Computed values

compound; space group; method; remark; magnetic moment [μB per formula unit]
Mn3NiLi2O8; R3m; vdW-DF-cx; another spin order may be lower; 6.91
Co3OF4; Cmcm; r2SCAN+U; -; 0.00
Ga2Mn2Y; P4/nmm; r2SCAN meta-GGA; another spin order may be lower; 7.18
SrGeO2; P1; r2SCAN meta-GGA; -; 0.00
Ta2Hf4O13; P-1; r2SCAN meta-GGA; -; 0.00
AgAsSe2; C2/c; r2SCAN meta-GGA; -; 0.00
M-type hexaferrite Fe12SrO19; -; B3LYP; -; 20.00
PbMgB2O6; R-3; r2SCAN meta-GGA; -; 0.00
RuCoCa2O6; P21/c; r2SCAN meta-GGA; -; 3.0
SnGeTe2; R-3m; r2SCAN meta-GGA; -; 0.00
VCdMgO4; Cm; GGA-PBEsol; another spin order may be lower; 1.00
PdEu; Cmcm; DFT-LDA; other calculations of this phase find no net moment; 6.88
HgAg2I4; I-4; r2SCAN+D4; -; 0.00
TmH3; P63/mmc; r2SCAN meta-GGA; another spin order may be lower; 1.89
Zr3CrS8; R-3m; r2SCAN+rVV10; -; 0.00
Sc2BiO5; Immm; r2SCAN+rVV10; the magnetic order is undecided; 0.00